Simulation summary

According to PBEsol+DMFT at 600 K with a fixed double counting, Sc3Ti12MnC16 [Im-3m] (double counting: fixed, bands: pbesol, kelvin: 600) has a percentage of magnetic-ion-derived states at the poorer edge of the DMFT gap E$_{g}$, reported as 0 if E$_{g}$ is zero or set by a wide band of 0.00 %.
At the DFT (r2SCAN) level, ZrTi$_{2}$In$_{5}$ [I4/mmm] shows a partial DOS of Zr 4d states at E$_{F}$ per eV and Zr atom of 0.61, a partial DOS of Ti 3d states at E$_{F}$ per eV and Ti atom of 1.05, a partial DOS of In 5s states at E$_{F}$ per eV and In atom of 0.015 and a partial DOS of In 5p states at E$_{F}$ per eV and In atom of 0.13.
According to DFT (r2SCAN), ZrRh5Al4 [P4/mmm] has an electric field gradient (EFG) V$_{zz}$ at zirconium nuclei of -8.36 ×10²¹ V/m², a Zr-site field-gradient asymmetry parameter of 0.00, a magnitude of the Zr quadrupole coupling constant of 35.6 MHz and a highest zero-field quadrupole resonance frequency of the Zr nuclei of 10.7 MHz.
At the DFT (r2SCAN) level, the 119Sn Mössbauer spectrum of CaPd$_{6}$Sn$_{4}$ [P-6m2] shows a ⟨δ⟩ relative to CaSnO$_{3}$ or SnO$_{2}$ of 1.76 mm/s.
At the r2SCAN+U level, buetschliite-type K$_{2}$Mn(SeO$_{3}$)$_{2}$ shows an in-plane (ab) hole effective mass of 1.7 m_0 and a hole effective mass along the c axis of 10 m_0.
According to r2SCAN+U, NiFeHfO$_{5}$ [P-1] has a formation enthalpy of -2.19 eV atom⁻¹.
At the DFT (r2SCAN) level, Cu$_{5}$Ga$_{2}$Al [I4/mmm] shows an electric field gradient (EFG) V$_{zz}$ at gallium nuclei of -0.95 ×10²¹ V/m², a Ga-site field-gradient asymmetry parameter of 0.00, a magnitude of the Ga quadrupole coupling constant of 3.91 MHz, a highest zero-field quadrupole resonance frequency of the Ga nuclei of 1.95 MHz, an electric field gradient (EFG) V$_{zz}$ at aluminum nuclei of 0.29 ×10²¹ V/m² and an Al-site field-gradient asymmetry parameter of 0.00.
At the DFT (r2SCAN) level, Nb$_{6}$NiCu [Pm-3] shows a shear modulus of 78 GPa and a modulus of elasticity of 206 GPa.